formula & space group & method & result \\
\hline
RbCdYBr6 & P312 & r2SCAN-L & volume of the conventional unit cell (Z = 1) 334.4 Å³ \\
Sc$_3$BiN & Pm-3m, No. 221 & PBEsol & volume of the conventional unit cell 88.00 Å³; number of atoms in the cell 5 \\
Nb$_3$NiSi$_2$ & P4$_2$/mmc, No. 131 & r²SCAN & volume of the conventional unit cell 183.2 Å³; number of atoms in the cell 12 \\
Lu$_{15}$ZrO$_{24}$ & C2, No. 5 & r²SCAN & volume of the conventional unit cell (Z = 2) 1110 Å³ \\
NaRb$_2$Ag$_3$BiSb & R3m, No. 160 & PET-OMat-S (machine-learned potential) & volume of the conventional unit cell (hexagonal axes, Z = 3) 873.4 Å³ \\
SbSeBr & Cmc2$_1$, No. 36 & rVV10 & volume of the conventional unit cell 367.3 Å³; number of formula units Z 4 \\
CaY & Pm-3m, No. 221 & PBE & volume of the conventional unit cell 71.54 Å³; number of atoms in the cell 2; volume per atom 35.77 Å³ \\
NbWS$_3$Se & P1, No. 1 & rev-vdW-DF2 & volume of the conventional unit cell (Z = 1) 114.6 Å³ \\